DFT results

Task: estimate the r2SCAN result for tetragonal CaYMg (P4/nmm).
Answer: ρ 2.60 g cm⁻³

Q: What does r2SCAN give for hexagonal NiZn2In (P6_3/mmc)?
A: The ρ is 8.134 g cm⁻³, the average nearest-neighbor distance is 2.466 Å, the lattice parameter along the a axis is 4.348 Å, the c-axis lattice parameter is 7.588 Å and the average of the 3 shortest interatomic distances from the In site is 2.510 Å.

Q: What does r2SCAN give for orthorhombic ScVO4 (Cmcm)?
A: The ρ is 3.40 g cm⁻³ and the atomization energy per atom is 6.47 eV/atom.
Experiment gives ScVO4 (I41/amd) a density of 3600 kg/m³.

Task: estimate the r2SCAN result for Zn4O3S (I-42m).
Answer: ρ 5.27 g cm⁻³, formation energy with respect to competing phases 67 meV/atom and atomization energy per atom 3.55 eV/atom

Q: What does r2SCAN give for hexagonal Gd5Si3C (P6_3/mcm)?
A: The ρ is 7.11 g cm⁻³.

Task: estimate the r2SCAN result for tetragonal Ba4Mn2TiSnO11 (P4_2/mmc).
Answer: ρ 6.38 g cm⁻³, formation energy with respect to competing phases 55 meV/atom and atomization energy per atom 5.55 eV/atom

Q: What does r2SCAN give for TaNbC2 (C2/m)?
A: The ρ is 11.06 g cm⁻³, the formation energy with respect to competing phases is 18 meV/atom, the atomization energy per atom is 8.07 eV/atom and the density of states at the Fermi level is 0.34 per eV per atom.

Task: estimate the r2SCAN result for CaTiAu2Sn2 (I-42d).
Answer: ρ 8.69 g cm⁻³, formation energy with respect to competing phases 4 meV/atom and atomization energy per atom 3.94 eV/atom

Task: estimate the r2SCAN result for mu-Ta7Ni6.
Answer: ρ 14.51 g cm⁻³, formation energy with respect to competing phases 13 meV/atom, atomization energy per atom 6.70 eV/atom and density of states at the Fermi level 0.95 per eV per atom

Q: What does r2SCAN give for monoclinic Hg2ZnTe3 (Cc)?
A: The ρ is 7.14 g cm⁻³, the formation energy with respect to competing phases is 6 meV/atom and the atomization energy per atom is 1.85 eV/atom.

Task: estimate the r2SCAN result for In2Al5N4As3 (R3m).
Answer: ρ 4.745 g cm⁻³, average nearest-neighbor distance 2.099 Å, lattice parameter along the a axis 3.137 Å, c-axis lattice parameter 79.48 Å and average of the 4 shortest interatomic distances from the N site 1.950 Å

Q: What does r2SCAN give for tetragonal Ca2MgHgSb4 (I-4m2)?
A: The ρ is 5.954 g cm⁻³, the average nearest-neighbor distance is 3.070 Å, the lattice parameter along the a axis is 4.404 Å, the c-axis lattice parameter is 22.78 Å and the mean first-shell distance ⟨R⟩ for the Sb site is 3.124 Å.